## AuAg$_{2}$Na$_{3}$F$_{6}$ (C2/m)
WC results
remark: doubtful: it includes the strain energy of another functional's geometry
E$_{f}$: -1.74 eV atom⁻¹

## Mn$_{4}$CaSrGe$_{4}$ (Cmmm)
GGA-PBEsol results
E$_{f}$: -0.33 eV atom⁻¹

## ordered PdGe$_{0.5}$Si$_{0.5}$ (P4mm)
LDA results
E$_{f}$: -0.49 eV atom⁻¹

## PbAl$_{4}$ (P$\bar{3}$m1)
MACE-MPA-0 (machine-learned potential) results
E$_{f}$: 0.21 eV atom⁻¹

## PtCu7Zn4 (P-1)
r²SCAN results
E$_{f}$: -0.13 eV atom⁻¹

## PtNiPoO$_{6}$ (P4$_{2}$nm)
r2SCAN+U results
E$_{f}$: -0.90 eV atom⁻¹

## MoCoSrN$_{3}$ (Cc)
r2SCAN+rVV10 results
E$_{f}$: -0.63 eV atom⁻¹

## AlGaRh$_{4}$Sc$_{2}$ (P4/mmm)
r²SCAN results
E$_{f}$: -1.11 eV atom⁻¹